Simulation summary

crystal	symmetry	functional	remark	result	experiment
PrPdCd	P-62m	r2SCAN	-	superconducting temperature at other mu star without 4f moments (0.10) 1.3 K; superconducting temperature at other mu star without 4f moments (0.16) 0.40 K	-
Nb₆MoPt	Pm3̄, No. 200	PBEsol	-	phonon-limited resistivity at 300 K 56.3 μΩ cm	-
HoFeO₃ perovskite	-	r²SCAN+U	4f levels left out	energy above hull 0.0 meV/atom; density 8.01 g/cm³; net moment without 4f moments 0.00 μB per formula unit	density = 7.956 g/cm³ (single crystal, X-ray density, X-ray diffraction)
Ca₃C₃Se	P6̄m2, No. 187	r2SCAN	-	electronic permittivity 5.21; ionic permittivity 10.4; refractive index 2.28; birefringence 0.380; reflectance below the gap 0.153; electronic polarisability 18.5 Å³ per formula unit	-